First-principles data

HfTiB4 (P6/mmm) by AM05 => unit cell volume 54.17 Å³, number of formula units Z 1
orthorhombic Cs2RuF2I2Br2 (#69) by r2SCAN => unit cell volume 1281 Å³, number of formula units Z 4